DFT results

ScAu2Ga4 [R-3m, No. 166] by SevenNet-0 (machine-learned potential) (remark: doubtful: it relaxed to a cell whose proportions differ from the given one's by over 8%) => lowest optical phonon at the zone centre (negative if imaginary) 32.63 cm⁻¹
BaLa2VN4 [Cmcm, No. 63] by DFT-r2SCAN => nearest neighbours (V–N) 1.77 Å, nearest neighbours (La–N) 2.50 Å, nearest neighbours (Ba–N) 3.01 Å
K2Ru(NO)(NO2)2Cl3 [P2_1/m, No. 11] by DFT-r2SCAN => shear modulus 6.6 GPa, Young's modulus 17.5 GPa, Poisson ratio 0.32, density 2.55 g/cm³, hydrostatic bulk modulus 14.5 GPa, universal anisotropy index 2.4
Tb2ZnMnO6 [P21/c] by r2SCAN+U => net moment without 4f moments 3 μB per formula unit, magnetisation without 4f moments 0.32 T